DFT results

monoclinic Ir1 O5 Y1 [C2/c] by r2SCAN → resistivity times mean free path along worst axis 56.0 ×10⁻¹⁶ Ω m²
tetragonal S2 Ti9 [I4$_1$/amd] by r2SCAN → states at the Fermi level 0.78 per eV per atom
CsKBr2 [R-3m] by LDA → lowest optical phonon at the zone centre (negative if imaginary) 68.66 cm⁻¹
Na5Cl4Br [C2/m] by HSE06 → formation energy -1.90 eV per atom
UMo6S8 [R-3] by r2SCAN → states at the Fermi level per eV per atom of its element (U 6d) 0.094, states at the Fermi level per eV per atom of its element (U 5f) 2.51, states at the Fermi level per eV per atom of its element (Mo 4d) 0.42, states at the Fermi level per eV per atom of its element (S 3p) 0.12
tetragonal In1 Mn2 Rh3 [P4/mmm] by LAK → density of states within about 0.2 eV of the Fermi level 0.619 states/eV per atom, spin polarisation near the Fermi level 39.29 %, largest spin moment on one atom 3.998 μB
Ti2TaNb [F-43m] by r2SCAN → mean Bader basin volume (Ti) 12.7 Å³, mean Bader basin volume (Ta) 24.2 Å³, mean Bader basin volume (Nb) 21.2 Å³
tetragonal Al4 Ba2 Ga3 Mg1 [P$\bar{4}$m2], (112)-oriented surface, terminated by GaAl over Ba$_2$MgGaAl$_2$ by r2SCAN → outer atoms move out from slab middle (Al) -0.09 Å, outer atoms move out from slab middle (Ga) -0.37 Å